Calculated properties

According to GGA-PBE, Ta2O5 (#55) has a conventional cell volume of 251.2 Å³ and a number of atoms in the cell of 14. According to PET-MAD-S 1.6+D3(BJ) (machine-learned potential), Cd4SeSPo2 (#82) has a volume of the conventional unit cell of 504.8 Å³ and a number of atoms in the cell of 16.